Computed values

## monoclinic Bi2ScSbS3Te3 in Cm, no. 8
optB88-vdW results
unit-cell volume (20 atoms): 600.6 Å³

## monoclinic Fe3Pt6MnNi2 in C2/m, no. 12
MACE-MPA-0 (machine-learned potential) results
remark: not the ground state
cell volume V: 335.7 Å³
number of atoms in the cell: 24
volume per atom: 13.99 Å³

## tetragonal AgSbTe2 in P42/mmc, no. 131
DFT-PBE results
cell volume V (16 atoms): 455.4 Å³
volume per atom: 28.46 Å³

## tetragonal NaAu2N in P4/mmm, no. 123
DFT (LDA) results
conventional cell volume: 80.41 Å³
number of atoms in the cell: 4
volume per atom: 20.10 Å³

## trigonal CoNiW2P4 in P-3m1, no. 164
OFR2 results
unit-cell volume (Z = 1): 105.3 Å³

## orthorhombic PdGeTe in Pmn21, no. 31
HISS+SOC results
unit-cell volume: 128.0 Å³
number of atoms in the cell: 6

## Zr2CuAs2 in P63/mmc
MS-PBEl results
cell volume V (10 atoms): 178.4 Å³

## cubic CaZn in Pm-3m, no. 221
DFT-PBEsol results
volume of the unit cell (2 atoms): 47.24 Å³

## geikielite (MgTiO3) in R-3, no. 148
PET-MAD-S 1.6 (machine-learned potential) results
unit cell volume (hexagonal axes): 306.6 Å³
number of formula units Z: 6

## tetragonal KGdTe4 in P4/nbm, no. 125
DFT (r2SCAN) results
unit cell volume: 417.7 Å³
number of atoms in the cell: 12

## cubic VRuRhGa in F-43m, no. 216
DFT (r2SCAN) results
volume of the unit cell: 215.4 Å³
number of atoms in the cell: 16
volume per atom: 13.46 Å³

## rhombohedral Pb4Sn4S4Te3Se in R3m, no. 160
DFT-PBE results
unit-cell volume (hexagonal axes, 48 atoms): 1440 Å³
volume per atom: 30.00 Å³

## monoclinic GaAl3N4 in Pm, no. 6
DFT (r2SCAN) results
volume of the conventional unit cell (8 atoms): 85.18 Å³

## trigonal Al6PAs2Sb3 in P3m1, no. 156
DFT (r2SCAN) results
volume of the conventional unit cell (12 atoms): 308.0 Å³
volume per atom: 25.67 Å³

## monoclinic CsZnGaBr4 in P21/m, no. 11
r2SCAN+rVV10 results
conventional cell volume: 454.2 Å³
number of atoms in the cell: 14
volume per atom: 32.44 Å³

## orthorhombic AgVOSe in Pmm2, no. 25
PET-OMat-S (machine-learned potential) results
unit cell volume: 78.53 Å³
number of atoms in the cell: 4
volume per atom: 19.63 Å³

## cubic V6In2N in Fm-3m, no. 225
HISS results
conventional cell volume: 479.7 Å³
number of atoms in the cell: 36

## tetragonal Zr2CS2 in I4/mmm, no. 139
DFT (LDA) results
unit cell volume: 192.6 Å³
number of formula units Z: 2

## cubic SrB6 in Pm-3m, no. 221
r2SCAN-L results
unit cell volume (7 atoms): 73.29 Å³

## rhombohedral Th2Ti4H9 in R3, no. 146
DFT (r2SCAN) results
cell volume V (hexagonal axes, 45 atoms): 479.7 Å³
volume per atom: 10.66 Å³

## monoclinic Ba3PdPt2Mn3Ga3 in Cm, no. 8
DFT-PBEsol results
conventional cell volume (24 atoms): 566.5 Å³
volume per atom: 23.60 Å³

## Ni3CoO4 in Pm-3m
r2SCAN+U results
unit cell volume: 74.24 Å³
number of atoms in the cell: 8
volume per atom: 9.280 Å³

## triclinic CuSn8Ge15O48 in P1, no. 1
DFT (r2SCAN) results
conventional cell volume: 956.9 Å³
number of formula units Z: 1
volume per atom: 13.29 Å³

## LaSnPt2 in P4/mmm
PET-MAD-S 1.6 (machine-learned potential) results
cell volume V (4 atoms): 85.71 Å³
volume per atom: 21.43 Å³

## rhombohedral Hf2InC in R-3m, no. 166
DFT-PBEsol results
cell volume V (hexagonal axes): 206.3 Å³
number of formula units Z: 3

## orthorhombic K2PtI3Br in Amm2, no. 38
SCAN results
cell volume V: 551.8 Å³
number of formula units Z: 2

## orthorhombic NbOTe in Cmmm, no. 65
DFT-PBEsol results
unit cell volume: 218.2 Å³
number of atoms in the cell: 12

## tetragonal Pd5TlS in P4/mmm, no. 123
DFT (r2SCAN) results
unit-cell volume (7 atoms): 112.9 Å³

## tetragonal LiAgAl2Se4 in I-4, no. 82
DFT-PBEsol results
volume of the conventional unit cell: 375.5 Å³
number of formula units Z: 2

## ferruccite (NaBF4) in Cmcm
r2SCAN+D3(BJ)-ATM results
unit cell volume (24 atoms): 274.5 Å³

## orthorhombic ZrNbCN in Pmma, no. 51
DFT (r2SCAN) results
conventional cell volume (8 atoms): 93.35 Å³

## monoclinic Sr2ZnCdO2Te2 in Cm, no. 8
BEEF-vdW results
cell volume V (16 atoms): 422.6 Å³